{"compound": "LiSnAs", "space_group": "P6₃mc", "method": "r²SCAN+rVV10", "volume of the conventional unit cell (6 atoms) [Å³]": 154.0}
{"compound": "MgMn₃SeTe₃", "space_group": "Amm2", "method": "DFT-HSE06", "remark": "not the ground state", "cell volume (16 atoms) [Å³]": 501.9, "volume per atom [Å³]": 31.37}
{"compound": "InNaO", "space_group": "P4/mmm", "method": "DFT-PBEsol", "volume of the unit cell (3 atoms) [Å³]": 49.82}
{"compound": "TbMgPt", "space_group": "P-62m", "method": "DFT-r2SCAN", "unit cell volume [Å³]": 190.9, "number of formula units Z": 3}